| crystal | space group | theory | result |
|---|---|---|---|
| beryllium chromium oxide BeCr2O4 | #62 | r2SCAN+U | phonon mean free path at 50% cumulative lattice thermal conductivity at 300 K (BTE, r2SCAN+U) 139.7 nm; 4-phonon to total scattering rate ratio τ_4ph⁻¹/τ_tot⁻¹ for heat-carrying modes (phonon BTE, r2SCAN+U, 300 K) 1.5 % |
| lithium nickel manganese oxide Li2NiMn3O8 | #166 | r2SCAN+U | phonon mean free path at 50% cumulative lattice thermal conductivity at 300 K (BTE, r2SCAN+U) 124.9 nm; 4-phonon to total scattering rate ratio τ_4ph⁻¹/τ_tot⁻¹ for heat-carrying modes (phonon BTE, r2SCAN+U, 300 K) 3.0 %; proportion of r2SCAN+U κ_lat remaining with grain-boundary scattering in 50 nm grains at 300 K 35.6 % |
| Na4Ni5O10 | P-1 | r2SCAN+U | phonon mean free path at 50% cumulative lattice thermal conductivity at 300 K (BTE, r2SCAN+U) 24.4 nm; 4-phonon to total scattering rate ratio τ_4ph⁻¹/τ_tot⁻¹ for heat-carrying modes (phonon BTE, r2SCAN+U, 300 K) 4.1 % |